DFT results

Calculations on MgO3Zr (space group R3c) with DFT-r2SCAN yield a theoretical density of 4.74 g cm⁻³, a formation energy with respect to competing phases of 49 meV atom⁻¹ and an E_coh per atom of 6.56 eV atom⁻¹.

With r2SCAN and r2SCAN+rVV10, we obtain for GePtS4 (space group C2/m) a highest longitudinal-optic (LO) polar mode frequency of 354 cm^-1.

With HSE06 with spin-orbit coupling where it matters, we obtain for AuSbSe (space group Pca21) a conduction-band effective mass of 0.28 m_0.

Calculations on CoNb2 (space group I4/mcm) (+3% biaxial strain parallel to (110)) with AM05 yield a density of states N(E) averaged over approximately EF ± 0.2 eV of 0.912 states/eV per atom, an E_strained − E_unstrained of 20.44 meV atom⁻¹ and an average in-plane normal stress (+ tensile, − compressive) of 6.964 GPa.

Calculations on a β-(Al0.125Ga0.875)2O3/β-(In0.125Ga0.875)2O3 heterostructure, strained to β-(In0.125Ga0.875)2O3 (−201) with a dielectric-dependent hybrid + SOC yield a conduction-band edge of β-(In0.125Ga0.875)2O3 above that of β-(Al0.125Ga0.875)2O3 of -0.139 eV, a calculated band gap Eg of β-(Al0.125Ga0.875)2O3 of 4.966 eV and a calculated band gap Eg of β-(In0.125Ga0.875)2O3 of 4.757 eV.

With r2SCAN+rVV10, we obtain for F-43m AlSb(110) on F-43m ZnS(110) an interfacial work of separation of 0.460 J/m2, a d_min (film–substrate) of 2.32 Å and an interface dipole (ID) of -0.234 eV.

Calculations on Cl6GaInNp (space group P42nm) with r2SCAN+U yield an average net Bader charge per In atom of 0.85 e, an average net Bader charge per Ga atom of 0.79 e, an average net Bader charge per Np atom of 2.35 e and an average net Bader charge per Cl atom of -0.67 e.

Calculations on Ag2CuFrTe2 (space group C2/m) with GAM (remark: doubtful: it relaxed to a cell whose proportions differ from the given one's by over 8%) yield a B0 of 12 GPa.

Calculations on germanium-site lead in As3Be2Ge2P (space group C2) (on 1 of 8 sublattice sites) with vdW-DF2 yield a calculated maximum gap around the Fermi energy of 0.579 eV and a calculated electronic gap between occupied and empty levels of 0.579 eV.

With DFT-r2SCAN, we obtain for AlIrLiTa (space group F-43m) (temperature: 300) a κph ∥ c (300 K, BTE, r2SCAN) of 37.19 W/mK.

Calculations on Hf7O16Zr (space group P-1) (evaluated at temperature T = 600 K) with DFT-r2SCAN yield a third-order anharmonic force in classically sampled thermal configurations as a percent of the harmonic force of 17 and a four-phonon scattering as a percentage of all scattering of heat-carrying phonons of 6.

With DFT-r2SCAN, we obtain for Ag2Rh3Zn (space group P4/mmm) (remark: without LO-TO splitting) a top zone-centre optical mode of 234 cm^-1.

Calculations on IrAuB (space group Fddd) with DFT-r2SCAN yield an E_form of -0.1 eV atom⁻¹.

With DFT-r2SCAN, we obtain for IrPdV6 (space group Pm-3) an interband imaginary permittivity ε″ at 0.5 eV of 115, an interband imaginary permittivity ε″ at 0.75 eV of 80, an interband imaginary permittivity ε″ at 1 eV of 55, an interband imaginary permittivity ε″ at 1.25 eV of 57, an interband imaginary permittivity ε″ at 1.5 eV of 59 and an interband imaginary permittivity ε″ at 2 eV of 35.

Calculations on CaMgZn2Al2 (space group P-3m1) with DFT-PBEsol yield a cell volume per atom of 19 Å³ per atom.

With r2SCAN with HSE06 band edges, we obtain for a Tm contact on Ga2AsP (001) (remark: this method failed a lab check: a barrier's change between two contacts on one III–V crystal; this method failed a lab check: a barrier's change between two nitrides or other such compounds on Si or Ge; 4f levels left out) an electron injection barrier of 0.479 eV and a hole injection barrier of 1.33 eV.